First-principles data

According to r²SCAN, Na4LiAgAl2F12 (R3) has a bulk modulus B0 of 56 GPa.

At the r²SCAN level, Tb4MgIr (F-43m) shows a bulk modulus B0 of 60 GPa.

According to r²SCAN, Ti₅RhIr₄ (P4/mmm) has a bulk modulus B0 of 237 GPa.

According to r²SCAN+U, CoFe₂In₃AlO₁₀ (P2/m) has a bulk modulus B0 of 186 GPa.

At the GGA-PBEsol level, TaAgZn₂ (P4mm) shows a bulk modulus B0 of 139 GPa.

At the r²SCAN level, LaAg4Al2 (I4/mmm) shows a bulk modulus B0 of 94 GPa.

At the r²SCAN level, MnFeGe (Pmmn) shows a bulk modulus B0 of 115 GPa.

According to r²SCAN, Sc2PtS (Cmcm) has a bulk modulus B0 of 115 GPa.

At the r²SCAN level, Pt₂InGe (Pmn2₁) shows a bulk modulus B0 of 146 GPa.

Experiment gives Mg0.25Fe0.75O (alloy, magnesiowüstite, Fm-3m) a bulk modulus of 151 GPa (single crystal, slightly cation-deficient, contains some Fe3+, hydrostatic compression). At the r²SCAN+U level, MgFe3O4 (Pmn21) shows a bulk modulus B0 of 139 GPa.

At the r²SCAN level, ZnIn₂O₄ (zinc indate) (Pnma) shows a bulk modulus B0 of 117 GPa.

At the r²SCAN level, Pd₂PtAs (Cmcm) shows a bulk modulus B0 of 175 GPa.